Calculated properties

We ran DD-RSH-CAM on Ga-site W (W_Ga) in monoclinic gallium oxide (Wyck. 4i, x/a = 0.34, y/b = 0, z/c = 0.19) and found that its transition level above valence band (+3/+2) is 2.44 eV, its transition level below conduction band (+3/+2) is 3.29 eV, its transition level above valence band (+2/+1) is 3.57 eV, its transition level below conduction band (+2/+1) is 2.16 eV, its transition level above valence band (+1/0) is 4.69 eV and its transition level below conduction band (+1/0) is 1.04 eV. When SrAuAl (P2₁3, cubic) is calculated with PBEsol + SOC, the phonon-limited resistivity at 300 K is 49.0 μΩ cm. We ran DFT (r2SCAN) on 6H-SiC(0001) contacted by CuAl and found that its interface energy is 1.99 J/m². We ran DFT (r2SCAN) on Ta₈Co (I4/mmm, tetragonal) and found that its calculated band gap is 0.00 eV. We ran DFT (r2SCAN) on Pd₂Cu₂Zn₃ (C2/m, monoclinic) and found that its unscreened plasma energy of free electrons is 7.78 eV, its least unscreened plasma energy over polarisations is 6.82 eV, its plasmonic quality −ε1/ε2 at 633 nm is 1.3, its sunlight absorbed by an opaque piece is 24 %, its daylight through a 10 nm film is 39 % and its width of hyperbolic range is 0.00 eV. When Mg₂Pd₄Ag₃ (C2/m, monoclinic) is calculated with DFT (r2SCAN), the states at the Fermi level per eV per atom of its element (Pd 4d) is 0.18 and the states at the Fermi level per eV per atom of its element (Ag 4d) is 0.042. When the 189Os Mössbauer spectrum of K2Tl2OsO6 (C2/m) is calculated with DFT (r2SCAN), the isomer shift against a source of ¹⁸⁹Ir (Os) is -2.41 mm/s. We ran G₀W₀@r²SCAN on PbTa3S6 (P63/mcm) and found that its narrowing of the bands at the Fermi level by G0W0 from r2SCAN is -4 %, its occupied bandwidth by G0W0 from r2SCAN is 7.10 eV and its quasiparticle weight Z at the Fermi level by G0W0 from r2SCAN is 0.661. When holes in Sr₃TiO₅ (I4/mcm, tetragonal) is calculated with r²SCAN + SOC, the highest power factor over relaxation time (300 K) is 44 ×10¹⁰ W/(m K² s), the highest power factor over relaxation time (600 K) is 65 ×10¹⁰ W/(m K² s) and the highest power factor over relaxation time (900 K) is 74 ×10¹⁰ W/(m K² s). When Ga-site Ge (Ge_Ga) in BaZn₃Ga₄ (P4/mmm, tetragonal) (1/16 substitution) is calculated with DFT (r2SCAN), the substitution energy is 0.12 eV. When Zr₅Ti₇O₂₄ (Pc, monoclinic) is calculated with hybrid DFT (HSE06), the calculated band gap is 4.84 eV. When Rb₂GeP₂ (Ibam, orthorhombic) is calculated with r²SCAN+rVV10, the calculated band gap is 1.38 eV. When K₆NbAs₃O (P2₁3, cubic) is calculated with r²SCAN + SOC, the valence spin splitting is 10 meV, the valence spin splitting coefficient α is 0.11 eV Å and the conduction spin splitting is 0.00 meV. When Ra₂NiPaO₆ (Fm-3m, cubic) is calculated with r²SCAN+U, the calculated band gap is 0.00 eV. We ran r²SCAN with HSE06 band edges on Bi-site Co (Co_Bi) in Ag₃BiO₃ (I4₁, tetragonal) (8b (0.1, 0.78, 0.63)) (remark: further charges may be stable) and found that its emission width at 300 K (hole capture at charge -1) is 0.39 eV. When the (210) surface of B2 FeRh (Pm-3m) is calculated with DFT (r2SCAN), the surface energy is 2.38 J/m2.